Simulation summary

With r²SCAN+U, we obtain for K4CuNi3F12 (space group I4/mmm) a cell volume (40 atoms) of 517.6 Å³. With MS1, we obtain for rhombohedral CsIH6 (space group R-3m) a cell volume (hexagonal axes, Z = 3) of 495.3 Å³. With r²SCAN+rVV10, we obtain for Sr2MnO2Cl2 (space group I4/mmm) a cell volume (14 atoms) of 255.2 Å³ and a volume per atom of 18.23 Å³. With PBEsol+U, we obtain for TaNbO5 (space group P2/m) a volume of the unit cell of 172.0 Å³ and a number of atoms in the cell of 14. With TM, we obtain for Hf3SnO8 (space group P-43m) a conventional cell volume of 132.0 Å³ and a number of atoms in the cell of 12. With PBE, we obtain for hexagonal AuAl3 (space group P6_3/mmc) a unit cell volume of 144.9 Å³, a number of atoms in the cell of 8 and a volume per atom of 18.11 Å³. Calculations on tetragonal NbCoPt2 (space group I4/mmm) with r²SCAN+rVV10 yield a unit cell volume (Z = 2) of 116.8 Å³ and a volume per atom of 14.60 Å³. With r2SCAN, we obtain for Cu2SiS3 (space group Imm2) a cell volume V of 209.2 Å³ and a number of atoms in the cell of 12.